First-principles data

Q: What does r2SCAN meta-GGA give for CdSe₃Zn₂ (space group P3m1) (+1.5% [112̄0] uniaxial strain)?
A: The calculated direct band gap is 1.294 eV.

Q: What does r2SCAN+rVV10 give for OSSrZn (space group P6₃mc)?
A: The atomic volume is 19.2 Å³/atom.

Task: estimate the r2SCAN meta-GGA result for N₂SeZr₂ (space group P6₃/mmc).
Answer: ion-clamped dielectric constant 9.34, lowest Γ-point optical vibrational wavenumber 72 cm-1 and frequency of the highest optical mode at the Γ point (LO–TO splitting included) 658 cm-1

Q: What does r2SCAN+D4 give for CuVSe3 (space group Pnma)?
A: The density is 5.80 g/cm^3, the energy above the lowest-energy combination of other phases is 64 meV per atom and the electronic density of states at the Fermi level N(EF) is 0.17 per eV per atom.

Task: estimate the HSE06 hybrid DFT result for Ag₂O₄S (space group Ccce).
Answer: calculated minimum direct band gap 3.26 eV

Task: estimate the r2SCAN+rVV10 result for AsRuTe (space group P2₁/c).
Answer: atomic volume 19.7 Å³/atom

Q: What does r2SCAN meta-GGA give for Cs4P2O7 (space group Cm)?
A: The atomic volume is 22.2 Å³/atom.

Q: What does r2SCAN+rVV10 give for ZrCoBi (space group F-43m)?
A: The mh* along the heaviest direction is 1.26 mₑ, the energy separation between the highest and second-highest valence bands at the VBM k-point is 0.00 eV, the minimum CB to CB+1 separation ΔE_min around the CBM is 0.95 eV and the minimum splitting between the top two valence bands near the VBM is 0.00 eV.

Q: What does HSE06 hybrid DFT give for Au₂I₅Li₃ (space group C222₁)?
A: The calculated electronic band gap is 3.27 eV.

Task: estimate the PET-OMat-S (machine-learned potential) result for spinel O₄SiZn₂.
Answer: lattice thermal conductivity at room temperature, averaged over x, y and z 6.857 W m-1 K-1 and mean phonon thermal conductivity κph at room temperature, excluding phonon-isotope scattering 6.993 W m-1 K-1

Task: estimate the r2SCAN meta-GGA result for double perovskite CrO₆Sr₂Ta.
Answer: density 6.83 g/cm^3, energy above the lowest-energy combination of other phases -63 meV per atom and cohesive energy per atom 6.36 eV per atom

Q: What does SevenNet-l3i5+D3(BJ) (machine-learned potential) give for Bi₅SbSe₄Te₅ (space group Cm) (under biaxial strain of +1.2% in the (001) plane)?
A: The strain energy is 1.362 meV per atom and the half-trace of the in-plane stress tensor (compression negative) is 0.583 GPa.

Q: What does DFT (PBEsol) give for Cu3InSe4 (space group I-42m)?
A: The total magnetic moment per atom is 0.00 Bohr magnetons per atom.

Task: estimate the r2SCAN+D4 result for HfSSe₂ (space group P2₁/m).
Answer: m*_DOS,e 1.67 mₑ, minimum CB to CB+1 separation ΔE_min around the CBM 0.11 eV, electron effective mass in the lightest direction 0.11 mₑ, maximum directional electron effective mass 7.69 mₑ, energy separation to the next conduction band at the CBM 0.24 eV and hole DOS mass 2.86 mₑ

Q: What does r2SCAN, of the electrons alone, at long wavelengths give for AsAuRb₂ (space group Cmcm)?
A: The Δn is 0.638 and the refractive index (RI) is 2.480.

Q: What does DFT (PBEsol) give for NbNi₃ (space group I4/mmm) (same cell size and shape as NbGa₃)?
A: The average DOS within approximately ±0.2 eV of the Fermi level is 0.652 states/eV per atom, the average vF is 3.104 10⁵ m/s and the largest on-site spin moment is 0.000 μ_B.

Q: What does r2SCAN+D4 give for CCl₂OPt (space group P1̄)?
A: The E_latt is 105.9 kJ mol⁻¹.

Q: What does DFT (PBE) give for Ag₂S₄SiSr (space group I4̄2m)?
A: The total magnetic moment per atom is 0.00 Bohr magnetons per atom.

Task: estimate the Boltzmann equation in r2SCAN+rVV10 result for BrClZr (space group P6̄m2) (temperature: 300).
Answer: orientation-averaged phonon thermal conductivity at room temperature from r²SCAN Boltzmann transport calculations 18.02 W m-1 K-1

Task: estimate the r2SCAN meta-GGA result for B₄SSc₃ (space group P6̄m2).
Answer: 300 K resistivity of 8-nm-wide square nanowires calculated with the r²SCAN functional 22.8 μΩ cm

Task: estimate the PBEsol, harmonic result for RbLi2YF6 (space group P4/mmm).
Answer: minimum PBEsol ω_opt at Γ (< 0 if imaginary) -114 cm-1, PBEsol maximum zone-center phonon frequency without the nonanalytic term 509 cm-1, minimum phonon wavenumber over wave vectors that double the unit cell (DFT-PBEsol, negative when imaginary) -165 cm-1, PBEsol minimum phonon frequency ω_min (negative if imaginary, otherwise set to 0) -165 cm-1 and highest phonon frequency calculated with PBEsol 545 cm-1

Q: What does PW91 give for the (010) surface of CaSb2 (space group P21/m) (4.3 Å film)?
A: The average DOS within approximately ±0.2 eV of the Fermi level is 0.933 states/eV per atom.

Q: What does DFT (PBEsol) give for Mo₃S₆Sb₄Te₂ (space group P6̄m2) (wavelength: 633, thickness: 10)?
A: The smallest principal value of ħω_p is 0.32 eV, the principal plasma energy ratio ħω_p,mid/ħω_p,max is 1, the R(633 nm) is 45 %, the −Re(ε)/Im(ε) at a wavelength of 633 nm is 0.00, the L* is 77 and the a* (+ red, − green) is -2.

Q: What does DD-r2SCANH with spin-orbit coupling give for I₂KNaO₆ (space group P2₁)?
A: The calculated electronic band gap is 6.46 eV.